Computed values

| Crystal | Symmetry | Case | Method | Remark | Result |
|---|---|---|---|---|---|
| Ca4HgTe4S | Immm | - | PET-MAD-S 1.6 (machine-learned potential) | - | lowest optical-branch frequency at the BZ center (negative for an imaginary mode) -46.10 cm-1 |
| BaMgIn3 | I-4m2, tetragonal | ε_biax = -1% in the (001) plane | SevenNet-0 (machine-learned potential) | - | lowest optical-branch frequency at the BZ center (negative for an imaginary mode) 27.27 cm-1 |
| SrCu2Si | P63/mmc | - | DFT-PBEsol | - | lowest optical-branch frequency at the BZ center (negative for an imaginary mode) 52.12 cm-1; ρ_ph(300 K) in the ab plane 11.37 uOhm cm; phonon-induced electrical resistivity in the c direction at 300 K 34.22 uOhm cm; total EPC strength λ 0.328; mean free path of electrons at 300 K 10.62 nm |
| SrAlZn2Si2 | P-3m1, trigonal | - | DFT-PBEsol | - | lowest optical-branch frequency at the BZ center (negative for an imaginary mode) 94.57 cm-1 |
| ZrTe2 | R-3m, rhombohedral | - | rVV10 | - | lowest optical-branch frequency at the BZ center (negative for an imaginary mode) 19.93 cm-1 |
| ordered In0.75Ga0.25P0.25Sb0.75 | R3m, rhombohedral | under 1 GPa | DFT-r2SCAN | - | lowest optical-branch frequency at the BZ center (negative for an imaginary mode) 29.13 cm-1 |
| CuZn2GaTe4 | I-42m, tetragonal | - | DFT-r2SCAN | - | lowest optical-branch frequency at the BZ center (negative for an imaginary mode) 58.40 cm-1 |
| Sn5Ge4Si3 | P3m1, trigonal | - | DFT-PBEsol | - | lowest optical-branch frequency at the BZ center (negative for an imaginary mode) 26.60 cm-1 |
| MgAgI3 | R-3, rhombohedral | - | r2SCAN+D3(BJ) | - | lowest optical-branch frequency at the BZ center (negative for an imaginary mode) 22.26 cm-1; mean electronic dielectric constant ε_∞ 4.411; static refractive index n(0) averaged over directions 2.100; optical birefringence (extraordinary minus ordinary) -0.193 |
| RuPtO4 | Cmmm, orthorhombic | biaxially strained by +2.4% in the (001) plane, cell otherwise fixed | SevenNet-0 (machine-learned potential) | - | lowest optical-branch frequency at the BZ center (negative for an imaginary mode) 130.2 cm-1 |
| MgPb2SnSe4 | C2/m | at 1 GPa | DFT-PBEsol | - | lowest optical-branch frequency at the BZ center (negative for an imaginary mode) 49.60 cm-1 |
| TiCu3Ga4 | P4/mmm | - | DFT-HSE06 | - | lowest optical-branch frequency at the BZ center (negative for an imaginary mode) 76.99 cm-1 |
| CdZn4Se2Te3 | R3m | +1% uniaxial strain along [1-100] | Stillinger-Weber (force field) | - | lowest optical-branch frequency at the BZ center (negative for an imaginary mode) 32.79 cm-1 |
| TlCl2Br | Cm, monoclinic | under 4.5 GPa | r2SCAN+D3(BJ) | - | lowest optical-branch frequency at the BZ center (negative for an imaginary mode) 32.92 cm-1 |
| LuAl | Pm-3m | +1.6% uniaxial strain along [001] | DFT-r2SCAN | doubtful: the differences between the cells may be largely numerical noise or rounding | lowest optical-branch frequency at the BZ center (negative for an imaginary mode) 228.4 cm-1 |
| Ti3AlC | Pm-3m | +2.25% uniaxial strain along [110], other dimensions held | DFT-PBEsol | - | lowest optical-branch frequency at the BZ center (negative for an imaginary mode) 217.9 cm-1 |
| SiSe2 | P-3m1, trigonal | - | SevenNet-0+D3(BJ) (machine-learned potential) | - | lowest optical-branch frequency at the BZ center (negative for an imaginary mode) 107.6 cm-1 |
| Cu2GeS3 | Imm2, orthorhombic | uniaxial strain ∥ [001]: +2.4% | CHGNet 0.3.0 (machine-learned potential) | - | lowest optical-branch frequency at the BZ center (negative for an imaginary mode) 32.73 cm-1 |
| Pb3Hf2O7 | I4/mmm, tetragonal | - | SevenNet-0 (machine-learned potential) | - | lowest optical-branch frequency at the BZ center (negative for an imaginary mode) -107.8 cm-1 |
| wurtzite-stannite Ag2ZnSiS4 | - | ε_biax = +1% in the (001) plane | DFT-PBEsol | - | lowest optical-branch frequency at the BZ center (negative for an imaginary mode) 36.23 cm-1 |
| ordered AuGaS0.5Se1.5 | C2, monoclinic | - | SevenNet-0 (machine-learned potential) | - | lowest optical-branch frequency at the BZ center (negative for an imaginary mode) 23.19 cm-1 |
| CdSbBr | P21/m, monoclinic | - | rVV10 | - | lowest optical-branch frequency at the BZ center (negative for an imaginary mode) 19.31 cm-1 |
| ordered Mg0.5Cd0.5S0.25Te0.75 | Cm, monoclinic | - | DFT-PBEsol | - | lowest optical-branch frequency at the BZ center (negative for an imaginary mode) 32.10 cm-1 |
| Ga4AlBAs6 | P3m1, trigonal | - | DFT-PBEsol | - | lowest optical-branch frequency at the BZ center (negative for an imaginary mode) 38.27 cm-1 |